First-principles data

Compound	Symmetry	Theory	Result
MnTa₂O₇	Cm, monoclinic	PBE+U	cell volume V (60 atoms) 802.2 Å³
WAlO₄	Immm, orthorhombic	PET-MAD-S 1.6 (machine-learned potential)	cell volume V (48 atoms) 486.5 Å³; volume per atom 10.14 Å³
Nb5Mn4Ni	P4/mmm	r²SCAN	cell volume V (Z = 1) 142.4 Å³
Ge₇Si₅	Cm, monoclinic	GFN1-xTB (tight binding)	cell volume V (Z = 2) 559.5 Å³; volume per atom 23.31 Å³
SnSi₅Ge₅C	Cm, monoclinic	GFN1-xTB (tight binding)	cell volume V (24 atoms) 512.6 Å³
Cr₄MnGa	C2/m, monoclinic	r²SCAN	cell volume V (Z = 2) 162.7 Å³
AgAuHgO4	P-1	r²SCAN	cell volume V (Z = 2) 183.4 Å³; volume per atom 13.10 Å³
Tl2Te5	C2/c	rVV10	cell volume V 3083 Å³; number of formula units Z 12; volume per atom 36.70 Å³
Ti₂Mn₂Ir₂AlGe	P4̄m2, tetragonal	PBEsol	cell volume V 105.1 Å³; number of formula units Z 1
calcium gallium sulfide	P2₁/c, monoclinic	HSE06	cell volume V (56 atoms) 1287 Å³
In₃Sn₄	I4/mmm, tetragonal	r²SCAN	cell volume V (14 atoms) 378.7 Å³
HfMoNi₆	P6̄m2, hexagonal	r²SCAN	cell volume V 96.40 Å³; number of atoms in the cell 8
MgZnSe₂	Pna2₁, orthorhombic	r²SCAN	cell volume V 392.3 Å³; number of formula units Z 4
YCo₂SiP	I4mm, tetragonal	HISS	cell volume V 139.5 Å³; number of formula units Z 2
MgSeS	Cm, monoclinic	PET-MAD-S 1.6 (machine-learned potential)	cell volume V 134.9 Å³; number of atoms in the cell 6
MoIr₂	Cmcm, orthorhombic	PBEsol	cell volume V (Z = 4) 172.2 Å³; volume per atom 14.35 Å³
FrHg₃F₉	P6/mmm, hexagonal	r²SCAN	cell volume V 252.3 Å³; number of formula units Z 1
InAlO₃	R3, rhombohedral	LDA	cell volume V (hexagonal axes, 30 atoms) 317.8 Å³; volume per atom 10.59 Å³
BaEr₂O₄	Pnma, orthorhombic	HSE06	cell volume V 422.8 Å³; number of atoms in the cell 28; volume per atom 15.10 Å³
YAlSiTe	P3m1, trigonal	r²SCAN+rVV10	cell volume V (4 atoms) 103.6 Å³
Y₃BiO₃	C2/m, monoclinic	r²SCAN	cell volume V 527.5 Å³; number of formula units Z 4
AlC2N	P2221	SevenNet-0 (machine-learned potential)	cell volume V (8 atoms) 65.40 Å³; volume per atom 8.175 Å³
InAuPtSn	P3m1	PET-MAD-S 1.6 (machine-learned potential)	cell volume V (4 atoms) 85.91 Å³; volume per atom 21.48 Å³
zinc-blende ZnSe	F4̄3m, cubic	LDA	cell volume V (8 atoms) 172.9 Å³; volume per atom 21.61 Å³